compound  space group  method  result
In3Al4As4Sb3  R3m  r2SCAN  unit cell volume (hexagonal axes, Z = 3) 1175 Å³
Sb2As2Te3  Pm  rev-vdW-DF2  unit cell volume (Z = 2) 407.3 Å³
Pb2Mg2As2O8ClF  C2  HSE06  cell volume V 468.9 Å³; number of formula units Z 2
mixed-valence perovskite CsAuBr₃  -  r2SCAN+rVV10  conventional cell volume (20 atoms) 663.8 Å³
Ag-Li compound AgLi  I4₁/amd, no. 141  PBEsol  cell volume V 124.1 Å³; number of atoms in the cell 8
Ca₂Cu₂NAs  P6̄m2, no. 187  HISS  volume of the conventional unit cell (6 atoms) 100.4 Å³; volume per atom 16.73 Å³
KNa₂Au₃As₂ (potassium sodium gold arsenide)  R3̄m, no. 166  PBEsol+D3  unit-cell volume (hexagonal axes) 548.5 Å³; number of atoms in the cell 24; volume per atom 22.86 Å³
ZrTiMo₂Si₈ (zirconium titanium molybdenum silicide)  Pm, no. 6  r2SCAN  unit cell volume 178.1 Å³; number of formula units Z 1
Ca2Ge3O8  C2/m  HSE06  unit-cell volume 302.1 Å³; number of atoms in the cell 26; volume per atom 11.62 Å³
In₃AsSb₂  Imm2, no. 44  PBE  volume of the unit cell (Z = 2) 409.3 Å³; volume per atom 34.11 Å³
HfGa2-type TiAl₂  -  PET-OMAD-S (machine-learned potential)  cell volume (Z = 8) 373.3 Å³
Ti-Ta-Cu compound Ti₂TaCu₃  P3m1, no. 156  PET-OMat-S (machine-learned potential)  unit-cell volume (6 atoms) 89.57 Å³
SrPb₂B₃P₃O₁₅  C2, no. 5  MACE-MPA-0 (machine-learned potential)  conventional cell volume (Z = 2) 587.8 Å³
Ga2Al3P2As3  R3m  MACE-MPA-0 (machine-learned potential)  conventional cell volume (hexagonal axes) 670.9 Å³; number of formula units Z 3; volume per atom 22.36 Å³
C₅H₈S₃  C2/c, no. 15  r2SCAN+rVV10  cell volume V 741.7 Å³; number of formula units Z 4
Tm₂Co₁₂P₇ (thulium cobalt phosphide)  P6̄, no. 174  PBE  unit cell volume (21 atoms) 248.8 Å³
RuPtP (ruthenium platinum phosphide)  F4̄3m, no. 216  SevenNet-l3i5 (machine-learned potential)  cell volume 181.1 Å³; number of formula units Z 4
Co-Cu compound Co₇Cu  Fm3̄m, no. 225  r2SCAN+rVV10  unit cell volume (Z = 4) 344.8 Å³
TiNi₂Si₂ (titanium nickel silicide)  I4/mmm, no. 139  PET-OMat-S (machine-learned potential)  unit cell volume (10 atoms) 129.3 Å³
Ti12GaSn3  Pmmm  r2SCAN  unit cell volume 282.6 Å³; number of formula units Z 1
wurtz-stannite Ag₂CdSiS₄  -  r2SCAN  cell volume (16 atoms) 356.0 Å³; volume per atom 22.25 Å³
half-Heusler TiPtSn  F-43m  LDA  cell volume (Z = 4) 227.9 Å³
Pd-Ag-Au compound Pd₅Ag₂Au₅  C2/m, no. 12  r2SCAN  unit cell volume 391.9 Å³; number of atoms in the cell 24
Mo-Pd compound MoPd₂  R3̄m, no. 166  r2SCAN+rVV10  cell volume V (hexagonal axes) 134.7 Å³; number of formula units Z 3; volume per atom 14.97 Å³
BaSrTi₂O₆ (barium strontium titanium oxide)  Imm2, no. 44  PBEsol  unit cell volume 245.2 Å³; number of atoms in the cell 20
Ca₆Mg₂N (calcium magnesium nitride)  Fm3̄m, no. 225  r2SCAN  conventional cell volume 1098 Å³; number of atoms in the cell 36; volume per atom 30.49 Å³
Al₇RuNbSi₁₅O₄₂(O₂)₃  P1, no. 1  r2SCAN+rVV10  unit cell volume 866.2 Å³; number of formula units Z 1; volume per atom 12.03 Å³
Pd-Pt-In compound Pd₅Pt₄In₄  I4/m, no. 87  r2SCAN  volume of the conventional unit cell 427.2 Å³; number of formula units Z 2
B2 TiCo  Pm-3m  r2SCAN  cell volume 26.65 Å³; number of atoms in the cell 2
LaOs2  P63/mmc  MACE-MPA-0 (a learned potential that was trained on PBE), at its own relaxed structure and not DFT's  cell volume V 231.8 Å³; number of formula units Z 4
K₂CaBr₄ (potassium calcium bromide)  Pbam, no. 55  r2SCAN  volume of the unit cell (14 atoms) 485.9 Å³; volume per atom 34.71 Å³
Mg-Gd-Ag compound Mg₂GdAg  I4/mmm, no. 139  PBEsol  cell volume (Z = 2) 170.8 Å³